r²SCAN gives Sc5Ag4In (space group P4/mmm) (+0.75% biaxial strain in the (001) plane) a strain normal to the (001) plane of -0.918 %. r²SCAN gives Y2CoPdC (space group P4/mmm) (+2% biaxial strain in the (001) plane) a strain normal to the (001) plane of -0.472 %. r²SCAN gives HfSiO4 (space group I41/amd) (+3% biaxial strain in the (001) plane) a strain normal to the (001) plane of -1.652 %. GGA-PBEsol predicts that Mn2CoGe (space group P4/mmm) (-1.5% biaxial strain in the (001) plane) has a strain normal to the (001) plane of 1.516 %.